Calculated properties

## triclinic C₂₂H₂₃ClN₂O₃ (space group #1)
r²SCAN+rVV10 results
nearest neighbours (C–H): 1.08 Å
nearest neighbours (C–N): 1.16 Å
nearest neighbours (C–C): 1.33 Å
nearest neighbours (C–O): 1.36 Å
nearest neighbours (C–Cl): 1.81 Å